{"compound": "vanadium trichloride", "space_group": "P-1, #2", "system": "at T = 300 K", "method": "r²SCAN+U+rVV10", "lattice thermal conductivity along the a axis [W m⁻¹ K⁻¹]": 6.0, "phonon thermal conductivity along b [W m⁻¹ K⁻¹]": 5.7, "c-axis phonon thermal conductivity kph [W m⁻¹ K⁻¹]": 2.2}
{"compound": "NaGe2N3", "space_group": "Cmc21", "system": "at 300 K", "method": "r2SCAN meta-GGA", "lattice thermal conductivity (kL) [W m⁻¹ K⁻¹]": 30, "κ_lat without phonon-isotope scattering [W m⁻¹ K⁻¹]": 31, "lattice thermal conductivity at a grain size of 100 nm [W m⁻¹ K⁻¹]": 13, "lattice component of thermal diffusivity [mm²/s]": 12, "volumetric specific heat at constant volume [MJ/(m³ K)]": 2.43, "heat-capacity-weighted anharmonic phonon linewidth as a percentage of frequency": 0.72}
{"compound": "IrSiTe", "space_group": "P21/c, #14", "system": "at T = 600 K", "method": "r2SCAN meta-GGA", "lattice thermal conductivity along the a axis [W m⁻¹ K⁻¹]": 12, "phonon thermal conductivity along b [W m⁻¹ K⁻¹]": 14, "c-axis phonon thermal conductivity kph [W m⁻¹ K⁻¹]": 14}
{"compound": "PbCrO(BO3)", "space_group": "Pnma, #62", "system": "at T = 600 K", "method": "r²SCAN+U", "lattice thermal conductivity (kL) [W m⁻¹ K⁻¹]": 3.4, "κ_lat without phonon-isotope scattering [W m⁻¹ K⁻¹]": 3.4, "lattice thermal conductivity at a grain size of 100 nm [W m⁻¹ K⁻¹]": 2.5, "lattice component of thermal diffusivity [mm²/s]": 1.1, "volumetric specific heat at constant volume [MJ/(m³ K)]": 2.96, "heat-capacity-weighted anharmonic phonon linewidth as a percentage of frequency": 2.6}
{"compound": "strontium metasilicate", "space_group": "Pm-3m, #221", "system": "at T = 300 K", "method": "r2SCAN meta-GGA", "lattice thermal conductivity (kL) [W m⁻¹ K⁻¹]": 17, "κ_lat without phonon-isotope scattering [W m⁻¹ K⁻¹]": 17, "lattice thermal conductivity at a grain size of 100 nm [W m⁻¹ K⁻¹]": 11, "lattice component of thermal diffusivity [mm²/s]": 5.6, "volumetric specific heat at constant volume [MJ/(m³ K)]": 3.07, "heat-capacity-weighted anharmonic phonon linewidth as a percentage of frequency": 2.0}
{"compound": "Na2PdSe2", "space_group": "Cmc21, #36", "system": "at T = 300 K", "method": "r2SCAN meta-GGA", "lattice thermal conductivity along the a axis [W m⁻¹ K⁻¹]": 3.5, "phonon thermal conductivity along b [W m⁻¹ K⁻¹]": 0.81, "c-axis phonon thermal conductivity kph [W m⁻¹ K⁻¹]": 0.68}
{"compound": "VFeRuAl", "space_group": "F-43m", "system": "at 300 K", "method": "r2SCAN meta-GGA", "lattice thermal conductivity (kL) [W m⁻¹ K⁻¹]": 41, "κ_lat without phonon-isotope scattering [W m⁻¹ K⁻¹]": 45, "lattice thermal conductivity at a grain size of 100 nm [W m⁻¹ K⁻¹]": 22, "lattice component of thermal diffusivity [mm²/s]": 14, "volumetric specific heat at constant volume [MJ/(m³ K)]": 2.92, "heat-capacity-weighted anharmonic phonon linewidth as a percentage of frequency": 0.27}
{"compound": "ilmenite-type zinc metasilicate", "space_group": "R-3, #148", "system": "at T = 600 K", "method": "r2SCAN meta-GGA", "lattice thermal conductivity along the a axis [W m⁻¹ K⁻¹]": 7.3, "phonon thermal conductivity along b [W m⁻¹ K⁻¹]": 7.3, "c-axis phonon thermal conductivity kph [W m⁻¹ K⁻¹]": 4.0}
{"compound": "spiroffite-type Co2Te3O8", "system": "at T = 600 K", "method": "r²SCAN+U", "lattice thermal conductivity along the a axis [W m⁻¹ K⁻¹]": 1.6, "phonon thermal conductivity along b [W m⁻¹ K⁻¹]": 1.4, "c-axis phonon thermal conductivity kph [W m⁻¹ K⁻¹]": 1.7}
{"compound": "RhSb3S8", "space_group": "R-3m, #166", "system": "at T = 600 K", "method": "r²SCAN+rVV10", "remark": "metallic, and in good metals electrons carry most of the heat; the lattice part leaves out scattering by electrons, so may be too high", "lattice thermal conductivity (kL) [W m⁻¹ K⁻¹]": 2.9, "κ_lat without phonon-isotope scattering [W m⁻¹ K⁻¹]": 2.9, "lattice thermal conductivity at a grain size of 100 nm [W m⁻¹ K⁻¹]": 2.2, "lattice component of thermal diffusivity [mm²/s]": 1.6, "volumetric specific heat at constant volume [MJ/(m³ K)]": 1.84, "heat-capacity-weighted anharmonic phonon linewidth as a percentage of frequency": 3.9}
{"compound": "Ba2P2O7", "space_group": "Pnma", "system": "at 600 K", "method": "r2SCAN meta-GGA", "lattice thermal conductivity along the a axis [W m⁻¹ K⁻¹]": 0.96, "phonon thermal conductivity along b [W m⁻¹ K⁻¹]": 0.90, "c-axis phonon thermal conductivity kph [W m⁻¹ K⁻¹]": 0.75}
{"compound": "Ag2P2O7", "space_group": "C2/c", "system": "at 600 K", "method": "r2SCAN meta-GGA", "lattice thermal conductivity along the a axis [W m⁻¹ K⁻¹]": 1.7, "phonon thermal conductivity along b [W m⁻¹ K⁻¹]": 1.1, "c-axis phonon thermal conductivity kph [W m⁻¹ K⁻¹]": 1.4}
{"compound": "CuTeSeCl", "space_group": "P21/c, #14", "system": "at T = 300 K", "method": "r²SCAN+rVV10", "lattice thermal conductivity (kL) [W m⁻¹ K⁻¹]": 1.3, "κ_lat without phonon-isotope scattering [W m⁻¹ K⁻¹]": 1.3, "lattice thermal conductivity at a grain size of 100 nm [W m⁻¹ K⁻¹]": 0.94, "lattice component of thermal diffusivity [mm²/s]": 0.83, "volumetric specific heat at constant volume [MJ/(m³ K)]": 1.59, "heat-capacity-weighted anharmonic phonon linewidth as a percentage of frequency": 2.9}
{"compound": "CdZn4Se5", "space_group": "I-4m2", "system": "at 300 K", "method": "r2SCAN meta-GGA", "lattice thermal conductivity along the a axis [W m⁻¹ K⁻¹]": 8.6, "phonon thermal conductivity along b [W m⁻¹ K⁻¹]": 8.6, "c-axis phonon thermal conductivity kph [W m⁻¹ K⁻¹]": 5.3}
{"compound": "CuZrNS", "space_group": "R-3m, #166", "system": "at T = 300 K", "method": "r2SCAN meta-GGA", "lattice thermal conductivity (kL) [W m⁻¹ K⁻¹]": 3.1, "κ_lat without phonon-isotope scattering [W m⁻¹ K⁻¹]": 3.2, "lattice thermal conductivity at a grain size of 100 nm [W m⁻¹ K⁻¹]": 2.5, "lattice component of thermal diffusivity [mm²/s]": 1.3, "volumetric specific heat at constant volume [MJ/(m³ K)]": 2.46, "heat-capacity-weighted anharmonic phonon linewidth as a percentage of frequency": 5.7}
{"compound": "CuV(PO4)2", "space_group": "P21/m, #11", "system": "at T = 600 K", "method": "r2SCAN meta-GGA", "lattice thermal conductivity (kL) [W m⁻¹ K⁻¹]": 3.3, "κ_lat without phonon-isotope scattering [W m⁻¹ K⁻¹]": 3.3, "lattice thermal conductivity at a grain size of 100 nm [W m⁻¹ K⁻¹]": 2.7, "lattice component of thermal diffusivity [mm²/s]": 1.0, "volumetric specific heat at constant volume [MJ/(m³ K)]": 3.19, "heat-capacity-weighted anharmonic phonon linewidth as a percentage of frequency": 3.8}